Simulation summary

stannite Ag₂ZnGeS₄ | DFT-HSE06 | enthalpy of formation: -0.5 eV per atom [experiment: Ag2ZnGeS4 (phase not stated): formation enthalpy = -449.2 kJ/mol (298.15 K, from equilibrium with GeS, GeS2 and ZnS, extrapolated from about 500 K, EMF of galvanic cells)]
HfAg [P4/nmm, #129] | DFT-r2SCAN | enthalpy of formation: -0.1 eV per atom
Mn₂FeGa [P4/mmm, #123] | DFT-r2SCAN | enthalpy of formation: -0.1 eV per atom
CaZn₃Si₂ [C2/m, #12] | DFT-r2SCAN | enthalpy of formation: -0.2 eV per atom
HfTiCu [P4/mmm] | DFT (LDA) | enthalpy of formation: -0.1 eV per atom
KCrF3 [C2/m] | r²SCAN+U | enthalpy of formation: -2.9 eV per atom
Zn₅Ga [P6̄2m, #189] | DFT-PBEsol | enthalpy of formation: 0.0 eV per atom
ZrAs₈O₁₈ [C2/c, #15] | DFT-r2SCAN | enthalpy of formation: -1.6 eV per atom
K3O4Cl [I4/mmm] | SevenNet-0 (machine-learned potential) | enthalpy of formation: -1.2 eV per atom
Ti₅Ga₂C₃ [R3̄m, #166] | DFT-r2SCAN | enthalpy of formation: -0.9 eV per atom
PtPd₃ [I4/mmm, #139] | WC | enthalpy of formation: 0.0 eV per atom
TbBi₂O₄Br [P4/mmm, #123] | DFT-r2SCAN | enthalpy of formation: -2.2 eV per atom